hexagonal NaAlPH (P6_3mc) by DFT-LDA (remark: doubtful: it includes the strain energy of another functional's geometry) -> formation energy -0.51 eV per atom
hexagonal LaMg2Ni3 (P6/mmm) by DFT (r2SCAN) -> unscreened plasma energy of free electrons 4.22 eV, least unscreened plasma energy over polarisations 3.51 eV, lowest plasmon 9.21 eV, sunlight absorbed by an opaque piece 45 %, daylight through a 10 nm film 28 %, width of hyperbolic range 0.00 eV
C10H4N2S2 (P-1) by r²SCAN+rVV10 -> gap slope with pressure -183 meV/GPa, calculated gap slope with log volume 2.34 eV, calculated least direct gap slope with log volume 1.26 eV, hydrostatic bulk modulus 12.8 GPa
HoTe3 (Cmcm) by r²SCAN with spin–orbit coupling (remark: The undoped crystal's own electrons and holes change the coefficient by 10 μV/K or more up to 10²¹ per cm³ at 300 K, up to 10²¹ at 600 K and up to 10²¹ at 900 K, and the second set's often at heavier doping and lower temperature too. Those values, of which some even have their sign reversed, hang on the overlap, and on giving electrons and holes the same relaxation time. r2SCAN can close a real gap) -> undoped conductivity over relaxation time (a, 300 K) 1000 ×10¹⁸ per Ω m s, undoped conductivity over relaxation time (a, 600 K) 1000 ×10¹⁸ per Ω m s, undoped conductivity over relaxation time (a, 900 K) 1000 ×10¹⁸ per Ω m s, undoped conductivity over relaxation time (b, 300 K) 4.3 ×10¹⁸ per Ω m s, undoped conductivity over relaxation time (b, 600 K) 4.4 ×10¹⁸ per Ω m s, undoped conductivity over relaxation time (b, 900 K) 4.6 ×10¹⁸ per Ω m s
cubic zinc thioaluminate (110)/cubic hafnium oxide (110) junction by r²SCAN+rVV10 -> work of separation 1.28 J/m², shortest distance across 1.72 Å, interface dipole 2.17 eV
hexagonal AgZn3Al3 (P6_3/m) by DFT (r2SCAN) -> states at the Fermi level per eV per atom of its element (Ag 4d) 0.077, states at the Fermi level per eV per atom of its element (Zn 3d) 0.013, states at the Fermi level per eV per atom of its element (Al 3p) 0.32
RbFe3(SeO4)2(OH)6 (R-3m) by r²SCAN+U -> electron mass (in the ab plane) 4.8 m_e
monoclinic vanadium tetraphosphide (C2/c), ε_biax = +1% in the (100) plane by PBEsol+DMFT -> calculated band gap 0.00 eV
Be substituting for Ga at the Al(001)/GaAs(001) interface, As-terminated, 1.56×10¹⁴/cm² by DFT (r2SCAN) (remark: the Fermi level reaches a band edge; an idealized interface; this method failed its lab check on Si and Ge) -> electron barrier 0.92 eV, hole barrier 0.04 eV
triclinic C4H4Br2N2 (P-1) by r²SCAN+rVV10 -> energy above hull 331 meV/atom, cohesive energy 4.37 eV/atom, density 2.54 g/cm³
fibrous red elemental phosphorus, at 300 kelvin by r²SCAN+rVV10 -> frequency below which heat is carried (50%) 71 cm-1, frequency below which heat is carried (90%) 203 cm-1
EuZnSi (P63/mmc) by DFT (r2SCAN) -> bulk modulus 60 GPa
LaYO2Se (P21/m) by DFT (r2SCAN) -> isochoric specific heat at 298 K 0.319 J/(g K)
rhombohedral Ba4Bi3TeO12 (R-3) by r²SCAN+rVV10, from the optical spectrum -> plasma energy of the free electrons 1.34 eV
SrYCuSe2S (Cmcm) by r²SCAN with spin–orbit coupling -> undoped Seebeck coefficient (900 K) -336 μV/K
RbNaMg2Sb2 (P4mm), on the lattice of RbNaMg2As2 by B1WC -> calculated band gap 1.64 eV